Calculated properties

Formula & Symmetry & Method & Static dielectric constant ε$_0$ \\
\hline
rhombohedral Al$_3$As$_3$In$_2$P$_2$ & R3m & r2SCAN+D4 & 11.0 \\